Computed values

Formula	Method	Unit-cell volume (hexagonal axes, 6 atoms) [Å³]
L11 CuNi	PET-OMat-S (machine-learned potential)	66.99